cubic ScAl3(100)/tetragonal Ba2ZnN2(001) | r2SCAN+rVV10 (remark: this method failed a lab check: work of separation) | work of separation: 1.81 J/m^2
orthorhombic MoP2(010)/orthorhombic Ca2SiO4(110) | r2SCAN+rVV10 (remark: this method failed a lab check: work of separation) | work of separation: 0.30 J/m^2
hexagonal TaS2(0001)/orthorhombic SnWO4(010) | r2SCAN+rVV10 (remark: this method failed a lab check: work of separation) | work of separation: 0.253 J/m^2
Pt(001)/zinc blende-structured SiC(110) interface | r2SCAN+rVV10 (remark: this method failed its lab check) | work of separation: 4.00 J/m^2 | work of adhesion (capped at twice the metal surface energy): 4.00 J/m^2 | contact angle (CA): 53 deg
Au(111)/zinc blende-structured SiC(110) interface | r2SCAN+rVV10 (remark: this method failed its lab check) | work of separation: 2.24 J/m^2 | work of adhesion (capped at twice the metal surface energy): 2.24 J/m^2 | contact angle (CA): 34 deg; vs observed: Au on SiC: work of adhesion 0.26 J/m² (1423 K, liquid metal)
Fm-3m TiN(100) on Pm-3m MgPd(110) | r2SCAN+rVV10 | work of separation: 1.66 J/m^2 | shortest nearest-neighbor distance across the interface: 2.30 Å | contact potential difference Φ(film) − Φ(substrate): -1.32 eV
Fm-3m YN(100) on Pnma Sr3SiO(100) | r2SCAN+rVV10 | work of separation: 0.57 J/m^2 | shortest nearest-neighbor distance across the interface: 2.70 Å | interface dipole: 0.59 eV
I4/mmm ZrAl3(001) on R-3m MgAl2Se4(0001) | r2SCAN+rVV10 (remark: this method failed a lab check: work of separation) | work of separation: 0.35 J/m^2